Computed values

CsTlPb2Cl6 (Amm2) | r2SCAN shifted to the HSE06 gap with spin–orbit coupling | n_∞ 2.01 | high-frequency dielectric constant 4.05 | n at 589 nm 2.16 | optical birefringence (λ → ∞) 0.049 | Δn at 589 nm 0.085 | lowest photon energy with direct absorption coefficient α_dir ≥ 1 μm⁻¹ 2.26 eV
triclinic C9H17B10NO (P-1) | r2SCAN+rVV10 shifted to the HSE06 gap | n_∞ 1.78 | high-frequency dielectric constant 3.16 | n at 589 nm 1.82 | optical birefringence (λ → ∞) 0.208 | Δn at 589 nm 0.242 | Abbe number V_d 28
orthorhombic Li2OHCl (Pnma) | r2SCAN shifted to the HSE06 gap | n_∞ 1.48 | high-frequency dielectric constant 2.20 | n at 589 nm 1.50 | optical birefringence (λ → ∞) 0.024 | Δn at 589 nm 0.025 | Abbe number V_d 57
Mn(BH4)2 (I41/acd) | r2SCAN shifted to the HSE06 gap | n_∞ 1.72 | high-frequency dielectric constant 2.95 | n at 589 nm 1.74 | optical birefringence (λ → ∞) 0.023 | Δn at 589 nm 0.024 | Abbe number V_d 40
La5MgIr3O16 (P-1) | r2SCAN shifted to the HSE06 gap | n_∞ 2.77 | high-frequency dielectric constant 7.68 | n at 589 nm 2.08 | optical birefringence (λ → ∞) 0.539 | Δn at 589 nm 0.609 | lowest photon energy with direct absorption coefficient α_dir ≥ 1 μm⁻¹ 1.20 eV
monoclinic MoBaTeO5F2 (P21/c) | r2SCAN shifted to the HSE06 gap | n_∞ 1.99 | high-frequency dielectric constant 3.97 | n at 589 nm 2.06 | optical birefringence (λ → ∞) 0.124 | Δn at 589 nm 0.157 | Abbe number V_d 21
tetragonal CuGdOTe (P4/nmm) | r2SCAN shifted to the HSE06 gap | n_∞ 2.73 | high-frequency dielectric constant 7.45 | n at 589 nm 2.95 | optical birefringence (λ → ∞) 0.028 | Δn at 589 nm 0.048 | lowest photon energy with direct absorption coefficient α_dir ≥ 1 μm⁻¹ 2.61 eV
monoclinic K2AsS3 (C2/m) | r2SCAN+rVV10 shifted to the HSE06 gap | n_∞ 1.99 | high-frequency dielectric constant 3.97 | n at 589 nm 2.10 | optical birefringence (λ → ∞) 0.051 | Δn at 589 nm 0.047 | Abbe number V_d 10
hexagonal FrTbO2 (francium terbium oxide) (P63/mmc) | r2SCAN shifted to the HSE06 gap | n_∞ 1.98 | high-frequency dielectric constant 3.92 | n at 589 nm 2.02 | optical birefringence (λ → ∞) 0.071 | Δn at 589 nm 0.071 | Abbe number V_d 35
RbNaGeF6 (P312) | r2SCAN shifted to the HSE06 gap | n_∞ 1.34 | high-frequency dielectric constant 1.80 | n at 589 nm 1.35 | optical birefringence (λ → ∞) 0.001 | Δn at 589 nm 0.001 | Abbe number V_d 110
orthorhombic Sr5Al2F16 (strontium aluminum fluoride) (Ccce) | r2SCAN shifted to the HSE06 gap | n_∞ 1.43 | high-frequency dielectric constant 2.06 | n at 589 nm 1.44 | optical birefringence (λ → ∞) 0.006 | Δn at 589 nm 0.006 | Abbe number V_d 120
Rb2UO2F4 (C2/m) | r2SCAN shifted to the HSE06 gap with spin–orbit coupling | n_∞ 1.57 | high-frequency dielectric constant 2.47 | n at 589 nm 1.59 | optical birefringence (λ → ∞) 0.155 | Δn at 589 nm 0.161 | Abbe number V_d 63
triclinic ZrC5H5Br3 (P-1) | r2SCAN+rVV10 shifted to the HSE06 gap | n_∞ 2.00 | high-frequency dielectric constant 3.99 | n at 589 nm 2.07 | optical birefringence (λ → ∞) 0.051 | Δn at 589 nm 0.064 | Abbe number V_d 18
monoclinic Rb2Ag2USe4 (rubidium silver uranium selenide) (C2/m) | r2SCAN+rVV10 shifted to the HSE06 gap | n_∞ 2.36 | high-frequency dielectric constant 5.56 | n at 589 nm 2.55 | optical birefringence (λ → ∞) 0.186 | Δn at 589 nm 0.291 | lowest photon energy with direct absorption coefficient α_dir ≥ 1 μm⁻¹ 2.49 eV
CsNaIn2I4 (P2/m) | r2SCAN+rVV10 shifted to the HSE06 gap | n_∞ 2.11 | high-frequency dielectric constant 4.44 | n at 589 nm 2.24 | optical birefringence (λ → ∞) 0.017 | Δn at 589 nm 0.019 | lowest photon energy with direct absorption coefficient α_dir ≥ 1 μm⁻¹ 2.89 eV
trigonal Np2H2IBr3 (P3m1) | r2SCAN+rVV10 shifted to the HSE06 gap | n_∞ 2.12 | high-frequency dielectric constant 4.48 | n at 589 nm 2.19 | optical birefringence (λ → ∞) 0.068 | Δn at 589 nm 0.087 | Abbe number V_d 20
triclinic Mn3Sm2Sb4S12 (P-1) | r2SCAN shifted to the HSE06 gap | n_∞ 3.03 | high-frequency dielectric constant 9.17 | n at 589 nm 3.55 | optical birefringence (λ → ∞) 0.258 | Δn at 589 nm 0.393 | lowest photon energy with direct absorption coefficient α_dir ≥ 1 μm⁻¹ 2.07 eV
monoclinic Fr3NpF6 (francium neptunium fluoride) (C2/m) | r2SCAN shifted to the HSE06 gap | n_∞ 1.55 | high-frequency dielectric constant 2.39 | n at 589 nm 1.56 | optical birefringence (λ → ∞) 0.023 | Δn at 589 nm 0.024 | lowest photon energy with direct absorption coefficient α_dir ≥ 1 μm⁻¹ 4.15 eV
tetragonal Ga2GeTe (I-42d) | r2SCAN+rVV10 shifted to the HSE06 gap | n_∞ 3.53 | high-frequency dielectric constant 12.5 | n at 589 nm 4.62 | optical birefringence (λ → ∞) 0.023 | Δn at 589 nm 0.096 | lowest photon energy with direct absorption coefficient α_dir ≥ 1 μm⁻¹ 1.23 eV
monoclinic K3Ni2PaO6 (potassium nickel protactinium oxide) (C2/m) | r2SCAN+U shifted to the HSE06 gap | n_∞ 1.88 | high-frequency dielectric constant 3.54 | n at 589 nm 1.91 | optical birefringence (λ → ∞) 0.076 | Δn at 589 nm 0.084 | Abbe number V_d 41
monoclinic Na2NpN3 (sodium neptunium nitride) (C2/m) | r2SCAN shifted to the HSE06 gap | n_∞ 2.68 | high-frequency dielectric constant 7.17 | n at 589 nm 3.23 | optical birefringence (λ → ∞) 0.701 | Δn at 589 nm 1.222 | lowest photon energy with direct absorption coefficient α_dir ≥ 1 μm⁻¹ 2.15 eV
rhombohedral CaMgSc4S8 (calcium magnesium scandium sulfide) (R3m) | r2SCAN shifted to the HSE06 gap | n_∞ 2.33 | high-frequency dielectric constant 5.43 | n at 589 nm 2.47 | optical birefringence (λ → ∞) 0.062 | Δn at 589 nm 0.084 | Abbe number V_d 12
monoclinic Cs3Rb2NaCl6 (cesium rubidium sodium chloride) (C2/m) | r2SCAN+rVV10 shifted to the HSE06 gap | n_∞ 1.58 | high-frequency dielectric constant 2.50 | n at 589 nm 1.60 | optical birefringence (λ → ∞) 0.003 | Δn at 589 nm 0.003 | Abbe number V_d 49
triclinic C26H38Cl2N2O4Ru2 (P-1) | r2SCAN+rVV10 shifted to the HSE06 gap | n_∞ 1.76 | high-frequency dielectric constant 3.09 | n at 589 nm 1.80 | optical birefringence (λ → ∞) 0.085 | Δn at 589 nm 0.100 | Abbe number V_d 26
trigonal LiAgCeCl6 (lithium silver cerium chloride) (P-31c) | r2SCAN+rVV10 shifted to the HSE06 gap | n_∞ 2.05 | high-frequency dielectric constant 4.22 | n at 589 nm 2.36 | optical birefringence (λ → ∞) 0.005 | Δn at 589 nm 0.036 | lowest photon energy with direct absorption coefficient α_dir ≥ 1 μm⁻¹ 2.36 eV
monoclinic Hg4NiF10 (mercury nickel fluoride) (C2/m) | r2SCAN+U shifted to the HSE06 gap | n_∞ 1.77 | high-frequency dielectric constant 3.12 | n at 589 nm 1.81 | optical birefringence (λ → ∞) 0.047 | Δn at 589 nm 0.046 | lowest photon energy with direct absorption coefficient α_dir ≥ 1 μm⁻¹ 3.23 eV
monoclinic LiUI4 (lithium uranium iodide) (C2/m) | r2SCAN+rVV10 shifted to the HSE06 gap | n_∞ 2.05 | high-frequency dielectric constant 4.20 | n at 589 nm 2.29 | optical birefringence (λ → ∞) 0.059 | Δn at 589 nm 0.338 | lowest photon energy with direct absorption coefficient α_dir ≥ 1 μm⁻¹ 2.11 eV
La3BeTiS7 (P63) | r2SCAN shifted to the HSE06 gap | n_∞ 2.66 | high-frequency dielectric constant 7.08 | n at 589 nm 2.23 | optical birefringence (λ → ∞) 0.489 | Δn at 589 nm 1.367 | lowest photon energy with direct absorption coefficient α_dir ≥ 1 μm⁻¹ 1.65 eV
orthorhombic CaCTeO5 (Pbca) | r2SCAN shifted to the HSE06 gap | n_∞ 1.87 | high-frequency dielectric constant 3.49 | n at 589 nm 1.90 | optical birefringence (λ → ∞) 0.090 | Δn at 589 nm 0.098 | Abbe number V_d 37 [observed: refractive index 1.89 (mroseite, at 589 nm, greatest principal value)]
RbNaF2 (P4/nmm) | r2SCAN shifted to the HSE06 gap | n_∞ 1.39 | high-frequency dielectric constant 1.92 | n at 589 nm 1.39 | optical birefringence (λ → ∞) 0.010 | Δn at 589 nm 0.010 | Abbe number V_d 92
RbC2AsO6 (C2/c) | r2SCAN shifted to the HSE06 gap | n_∞ 1.61 | high-frequency dielectric constant 2.61 | n at 589 nm 1.63 | optical birefringence (λ → ∞) 0.187 | Δn at 589 nm 0.201 | Abbe number V_d 45
tetragonal Mg4MnSe5 (magnesium manganese selenide) (I-4) | r2SCAN+rVV10 shifted to the HSE06 gap | n_∞ 2.13 | high-frequency dielectric constant 4.52 | n at 589 nm 2.21 | optical birefringence (λ → ∞) 0.000 | Δn at 589 nm 0.001 | Abbe number V_d 17